MgO in Fm-3m, Ga on Mg's site next to Ti on Mg's site
functional: DFT (r2SCAN)
relative energy of the most stable configuration found at 4.21 Å separation (q = +3, closest pair set to zero): -0.17 eV

zinc blende gallium arsenide, Ga-site Be complexed with Ga-site B
functional: DFT (r2SCAN)
relative energy of the most stable configuration found at 5.67 Å separation (q = -1, closest pair set to zero): -0.05 eV